{"formula": "CoCu2Al7", "sg": "P4/mnc", "case": "dilute Zn solute", "xc": "DFT-r2SCAN", "remark": "it replaces Al", "enthalpy of solution at saturation [eV]": 0.10, "volume change [Å³ per solute atom]": -1.1}
{"formula": "tetragonal yttrium disilicide", "case": "Sn at infinite dilution", "xc": "DFT-r2SCAN", "remark": "it replaces Si", "enthalpy of solution at saturation [eV]": 1.07, "volume change [Å³ per solute atom]": 14.8, "strongest impurity–vacancy binding energy (vacancy on a neighbouring site) [eV]": 0.98}
{"formula": "Ge1 S2 Sc4", "sg": "Cmcm, no. 63", "case": "dilute B at the S position", "xc": "DFT-r2SCAN", "enthalpy of solution at saturation [eV]": 0.88, "volume change [Å³ per solute atom]": -4.0}
{"formula": "N6 Ta5", "sg": "P6₃/mcm, no. 193", "case": "dilute Y at the Ta position", "xc": "DFT-r2SCAN", "enthalpy of solution at saturation [eV]": 0.46, "volume change [Å³ per solute atom]": 6.3}
{"formula": "Fe1 Ir3", "sg": "Pm-3m, no. 221", "case": "Si at infinite dilution", "xc": "DFT-r2SCAN", "remark": "it replaces Ir", "enthalpy of solution at saturation [eV]": 1.00, "volume change [Å³ per solute atom]": -1.5}
{"formula": "B2 CoGa", "sg": "Pm-3m", "case": "dilute Si solute", "xc": "DFT-r2SCAN", "remark": "it replaces Ga", "enthalpy of solution at saturation [eV]": 0.05, "volume change [Å³ per solute atom]": -2.3}
{"formula": "Zr6Co16Si7", "sg": "Fm-3m", "case": "dilute Mo solute", "xc": "DFT-r2SCAN", "remark": "it replaces Zr", "enthalpy of solution at saturation [eV]": 0.25, "volume change [Å³ per solute atom]": -5.7}
{"formula": "TaW3", "sg": "Fm-3m", "case": "dilute Fe solute", "xc": "DFT-r2SCAN", "remark": "it replaces W", "enthalpy of solution at saturation [eV]": 0.97, "volume change [Å³ per solute atom]": -3.1, "impurity magnetic moment [μB]": 2.5}
{"formula": "Si4 Y5", "sg": "Pnma, no. 62", "case": "As at infinite dilution", "xc": "DFT-r2SCAN", "remark": "it replaces Si", "enthalpy of solution at saturation [eV]": 0.65, "volume change [Å³ per solute atom]": 1.4}
{"formula": "C14 Laves phase TaFe₂", "case": "In at infinite dilution", "xc": "DFT-r2SCAN", "remark": "it replaces Ta", "enthalpy of solution at saturation [eV]": 0.21, "volume change [Å³ per solute atom]": 0.8}
{"formula": "Al3 Ni2 Y1", "sg": "P6/mmm, no. 191", "case": "Sc at infinite dilution", "xc": "DFT-r2SCAN", "remark": "it replaces Y", "enthalpy of solution at saturation [eV]": 0.01, "volume change [Å³ per solute atom]": -5.0}
{"formula": "AlB2-type yttrium diboride", "case": "dilute Ta at the Y position", "xc": "DFT-r2SCAN", "enthalpy of solution at saturation [eV]": 0.64, "volume change [Å³ per solute atom]": -11.8}
{"formula": "D03 Ta₃W", "case": "Mn at infinite dilution", "xc": "DFT-r2SCAN", "remark": "it replaces Ta", "enthalpy of solution at saturation [eV]": 0.43, "volume change [Å³ per solute atom]": -4.2, "impurity magnetic moment [μB]": 3.1}